Simulation summary

Compound	Functional	Remark	Result
a-As34Ge30Te36	r2SCAN with HSE06's shift	a learned potential made the glass; this method failed a lab check: Tauc gap, between like materials	calculated Tauc gap 0.656 eV
amorphous Hf70Y30 oxide	r2SCAN with HSE06's shift	a learned potential made the glass	calculated Tauc gap 5.53 eV; refractive index at 633 nm 2.058